orthorhombic Mn₂Co₃Ge (space group Cmmm, No. 65) by r2SCAN => energy above hull 59 meV/atom, cohesive energy 4.27 eV/atom, states at Fermi level 0.52 per eV per atom, unenhanced Sommerfeld coefficient 7.38 mJ/(mol K²), density 8.55 g/cm³
tetragonal Cu₂MgAlTe₄ (space group I-42m, No. 121) by r2SCAN+rVV10 => energy above hull 46 meV/atom, cohesive energy 3.41 eV/atom, states at Fermi level 0.62 per eV per atom, unenhanced Sommerfeld coefficient 11.76 mJ/(mol K²), density 5.11 g/cm³, formation energy with spin-orbit coupling -0.427 eV/atom
Ti3VFe8 (space group R3m) by r2SCAN => energy above hull 47 meV/atom, cohesive energy 4.82 eV/atom, states at Fermi level 0.95 per eV per atom, unenhanced Sommerfeld coefficient 26.9 mJ/(mol K²), density 6.77 g/cm³
tetragonal Rh₂AgGa₂ (space group P4/mbm, No. 127) by PBEsol+DMFT => electronic heat capacity coefficient γ 5.130 mJ/(mol K²)